First-principles data

[derived from AMSET without the carriers' screening of phonons (r²SCAN's bands fitted to HSE06's, with spin-orbit coupling), and from the phonons' Boltzmann equation (r²SCAN)] orthorhombic SrNb2Se4 [Pbcm], temperature: 300: maximum p-type thermoelectric figure of merit at 600 K (κ_L scaled from 300 K) = 0.34